DFT results

| formula | symmetry | functional | result |
|---|---|---|---|
| Na2CuV2O4F6·2H2O | No. 14 | r2SCAN+U | absolute value of the nuclear quadrupole coupling constant of copper 113 MHz; highest nuclear quadrupole resonance frequency of copper 58.8 MHz; EFG V_zz (V) -5.63 ×10²¹ V/m²; asymmetry parameter of the electric field gradient at V 0.45; absolute value of the nuclear quadrupole coupling constant of vanadium 7.08 MHz; highest nuclear quadrupole resonance frequency of vanadium 1.48 MHz |
| ZnCr5Se8 (zinc chromium selenide) | No. 216 | DFT (r2SCAN) | maximum phonon wavenumber 282 1/cm; average phonon frequency 171 1/cm; Debye temperature θ_D from the average phonon frequency 328 K; largest phonon band gap 17 1/cm; zero-point energy correction 31.8 meV per atom; specific heat at constant volume at 298 K 0.342 J/g·K |